crystal  space group  functional  static k value
NaSr3SbO6  R-3c  r2SCAN  11.9
HfAuIn  F-43m  r2SCAN  21.9